Calculated properties

PdS₂(001) [Pbca]/MgGeP₂(100) [I4̄2d] junction by r2SCAN+rVV10 with HSE06 band edges -> band offset VBM(PdS₂) − VBM(MgGeP₂) 0.620 eV, band offset CBM(PdS₂) − CBM(MgGeP₂) -0.559 eV
MgF₂(100) [P4₂/mnm]/LiRhO₂(101̄4) [R3̄m] junction, fit 2 by r2SCAN+rVV10 with HSE06 band edges -> band offset VBM(MgF₂) − VBM(LiRhO₂) -5.12 eV, band offset CBM(MgF₂) − CBM(LiRhO₂) 1.13 eV
RbLuSe₂(112̄0) [R3̄m]/TeO₂(100) [P4₁2₁2] junction by r2SCAN+rVV10 with HSE06 band edges -> band offset VBM(RbLuSe₂) − VBM(TeO₂) 1.69 eV, band offset CBM(RbLuSe₂) − CBM(TeO₂) 0.22 eV
Fm-3m Ar(100) on Fm-3m MgO(100) by r2SCAN+rVV10 with HSE06 band edges -> band offset VBM(Ar) − VBM(MgO) -4.92 eV, band offset CBM(Ar) − CBM(MgO) -1.20 eV